Calculated properties

We ran GGA-PBEsol on defect chalcopyrite zinc indium telluride and found that its V/N is 32.8 Å³ per atom.

We ran r²SCAN on BiSc4SbSe2 (P2/m) and found that its V/N is 23.2 Å³ per atom.